ScSn3 in Cmcm was studied in DFT-r2SCAN, where its D_calc equals 6.75 g/cc, its ΔE vs. competing phases equals 26 meV/atom, its atomisation energy per atom equals 3.78 eV per atom and its D(E_F) equals 0.37 per eV per atom.

Within DFT-r2SCAN, the (110) surface of LuNbOs2 in Fm-3m is found to have a WF of 4.18 eV.

In4Pt2Y3La2 in #55 was studied in DFT-r2SCAN, where its magnetic moment per atom equals 0.00 Bohr magnetons per atom.

Within r2SCAN+rVV10, InTeBr in #156 is found to have a magnetic moment per atom of 0.00 Bohr magnetons per atom.

ordered Si0.5Ge0.5 in #156 was studied in DFT-PBEsol, where its average electron effective mass equals 0.27 m0.

Rh2MoO6 in P42/mnm was studied in r2SCAN+U, where its largest local moment equals 0.69 Bohr magnetons, its magnetization equals 0.00 T and its Fermi-level spin polarization magnitude equals 67 %.

Within DD-RSH-CAM, with the vacuum from r2SCAN, the (010) surface of BaSrHf2O6 in Imm2 (against: Si) is found to have a surface IP (DD-RSH-CAM) of 6.39 eV and a surface EA (DD-RSH-CAM) of -0.36 eV.

Within r2SCAN+rVV10, In2RhLa in #63 is found to have a heat of formation of -0.77 eV per atom.

Within DFT-r2SCAN, zinc-blende BeTe is found to have an average volume per atom of 22.6 A^3/atom.

Within r2SCAN linear response, CoICl in #24 (transition: Néel) is found to have a Curie-Weiss temperature from linear response of -138 K, a linear-response magnon bandwidth W of 25 meV and a spin-wave velocity v_sw from linear-response theory of 10.0 km/s.

Pt3Na7 in #186 was studied in a learned potential, Reuss's bound at 300 K, on a structure that the potential relaxed and DFT didn't, where its Reuss-averaged bulk modulus B_R at 300 K (ML potential) equals 18.7 GPa.

Within r2SCAN+rVV10, FeCsF3 in #12 is found to have a D_calc of 5.06 g/cc, a ΔE vs. competing phases of 34 meV/atom and an atomisation energy per atom of 4.37 eV per atom.